cubic Cs4SnPb3Br12 in Im-3m | PET-OMat-S+D3(BJ) (machine-learned potential) | unit cell volume: 1645 Å³ | number of formula units Z: 2
cubic PdNiIn2 in Fm-3m | PET-OMAD-S (machine-learned potential) | unit cell volume (16 atoms): 258.3 Å³
ZnFeGaO4 in Imma | r2SCAN | unit cell volume: 294.3 Å³ | number of formula units Z: 4 | volume per atom: 10.51 Å³
tetragonal IrPtNiAl3 in P4mm | SevenNet-l3i5 (machine-learned potential) | unit cell volume: 81.82 Å³ | number of atoms in the cell: 6
orthorhombic Sr4GaSi3 in Pmm2 | r2SCAN | unit cell volume (Z = 1): 228.6 Å³ | volume per atom: 28.58 Å³
cubic MoSi in P2_13 | r2SCAN | unit cell volume (8 atoms): 114.6 Å³
trigonal CuScNF in P3m1 | WC | unit cell volume: 57.82 Å³ | number of formula units Z: 1
HgSnAs2 in Cm | PBEsol | unit cell volume: 227.9 Å³ | number of atoms in the cell: 8
tetragonal LaC2 in I4/mmm | HSE06+D3 | unit cell volume (6 atoms): 98.28 Å³
tetragonal Li4SeS in P4/mmm | PBE | unit cell volume: 101.4 Å³ | number of formula units Z: 1
monoclinic InGaS3 in P2_1/m | rVV10 | unit cell volume (Z = 2): 239.5 Å³
monoclinic CoTiRhSe4 in Cm | MACE-MPA-0 (machine-learned potential) | unit cell volume (14 atoms): 254.9 Å³